Calculated properties

* a-Se94Ga6: r2SCAN+rVV10 (remark: a learned potential made the glass) density 4.227 g/cm³, Young's modulus 12.909 GPa, mean coordination 2.183, mean bond length 2.372 Å, formation energy -0.003 eV/atom
* LiCe2HO3 in #71: r2SCAN+U and HSE06 electronic permittivity 5.26, ionic permittivity 29.1, refractive index 2.29, birefringence 0.211, reflectance below the gap 0.154, electronic polarisability 11.8 Å³ per formula unit
* CaAg3Al2 in P6/mmm: r²SCAN resistivity times mean free path along worst axis 16.0 ×10⁻¹⁶ Ω m²
* CsGd(NH2)4 in #9: r²SCAN electrons per atom (filled shells, Cs 5p) 6.0, band centre from the valence band top (filled shells, Cs 5p) -7.77 eV, electrons per atom (filled shells, Gd 5d) 1.2, band centre from the valence band top (filled shells, Gd 5d) -2.19 eV, electrons per atom (filled shells, Gd 4f) 7.1, band centre from the valence band top (filled shells, Gd 4f) -2.66 eV
* ordered Mg0.5Zn0.5S in #115: vdW-DF3-opt2 lowest optical phonon at the zone centre (negative if imaginary) 102.2 cm⁻¹
* Y8Ge3PSe3 in #166: r2SCAN+rVV10 plasma frequency 2.16 eV, rms Fermi velocity 3.90 ×10⁵ m/s, resistivity times mean free path 44.6 ×10⁻¹⁶ Ω m², lowest plasma frequency 2.11 eV, highest plasma frequency 2.18 eV, resistivity times mean free path along best axis 44.0 ×10⁻¹⁶ Ω m²
* Sc4Ru7Ge6 in #229: r²SCAN permittivity at 633 nm (ε1) 6.4, permittivity at 633 nm (ε2) 23
* C24H16HgMn2N4S6Sb2 in #2: r2SCAN+rVV10 shifted to the HSE06 gap theoretical onset above band gap 0.13 eV, onset of direct absorption at 10 per μm 3.84 eV, direct absorption at 589 nm 0.82 per μm, efficiency of an ideal solar cell 0.5 μm thick by direct absorption 18.0 %
* β-Ga2O3/β-(AlxGa1−x)2O3 (x = 0.125) heterojunction, (−201) orientation, at the in-plane lattice constant of β-Al0.25Ga1.75O3: a dielectric-dependent hybrid+SOC (remark: this method failed a lab check: barrier for holes) hole barrier from the first layer into the second -0.004 eV
* SrAg3Rh4O12 in #204: r²SCAN plasma frequency 1.11 eV, rms Fermi velocity 1.25 ×10⁵ m/s, resistivity times mean free path 52.5 ×10⁻¹⁶ Ω m², spin polarisation of current -59 %
* CaTiVIr2 in #119: r²SCAN reflectance (450 nm) 38 %, reflectance (550 nm) 44 %, reflectance (633 nm) 46 %, reflectance (650 nm) 46 %
* RbI(100) [Fm-3m] with a Na(110) [Im-3m] overlayer, fit 3: r2SCAN+rVV10 shortest distance across 3.43 Å, interface dipole 0.899 eV